Simulation summary

CrAs₂ (Pnnm, #58) | r2SCAN meta-GGA | magnetic moment per atom 0.0 Bohr magnetons per atom
NpNi₂Si₂ (I4/mmm, #139) | r2SCAN meta-GGA | magnetic moment per atom 0.0 Bohr magnetons per atom
Ag₂CoAl₃ (P4/mmm, #123) | DFT (PBEsol) | magnetic moment per atom 0.1 Bohr magnetons per atom
Cu₂HgBr₆ (C2/c, #15) | r2SCAN+U+rVV10 | magnetic moment per atom 0.0 Bohr magnetons per atom
Ba₁₅YbO₄F₂₄ (Cm, #8) | PBE0 | magnetic moment per atom 0.0 Bohr magnetons per atom
BaCa₆Mg₃Sn₂Si₆O₂₄ (P3̄, #147) | r2SCAN+rVV10 | magnetic moment per atom 0.0 Bohr magnetons per atom
KNa2CeI6 (R3) | r2SCAN+U | magnetic moment per atom 0.1 Bohr magnetons per atom
CuCrSe₂ (R3m, #160) | r2SCAN meta-GGA | magnetic moment per atom 0.0 Bohr magnetons per atom